{"formula": "rhombohedral ZrTaMn3Ni", "sg": "R3m", "case": "double counting: fixed, bands: r2scan, kelvin: 600", "xc": "r2SCAN+DMFT at 600 K with a fixed double counting", "magnetic ions' share of the states at the poorer edge of the gap by DMFT, taken as 0 if there is no gap or a wide band sets it [%]": 0.00, "electronic heat capacity coefficient by DMFT [mJ/(mol K²)]": 33.0}